DFT results

Formula; Space group; Theory; Remark; Result
orthorhombic dicobalt silicide; -; PBEsol; the magnetic order is undecided; total magnetic moment per formula unit 0.42 Bohr magnetons
AgCo; P-6m2; WC; another spin order may be lower; magnetic moment 1.67 μB per formula unit
Sn2CuNa3Ge2; Pmmn; HSE06; -; total magnetic moment 0.00 μB/formula unit
VHfSr2O6; C2/m; r2SCAN+U; -; total spin moment per formula unit 0.00 μB
WNa3N3; Aem2; r2SCAN; -; net moment 0.00 μB/formula unit
pentaniobium trisilicide; I4/mcm; r2SCAN; -; total magnetic moment per formula unit 0.00 Bohr magnetons
Nd5Na3Se8; R-3m; r2SCAN; 4f moments left out; total magnetic moment 0.00 μB per formula unit
Co8MoNb2Ta; P3m1; r2SCAN; another spin order may be lower; total magnetic moment per formula unit 14.62 μB